Computed values

crystal & space group & case & theory & minimum optical phonon frequency ω$_{min}$ at the Γ point (imaginary modes negative) [1/cm] \\
\hline
Cu2CrS4 & I-42m & at 2 GPa & LDA & 91.44 \\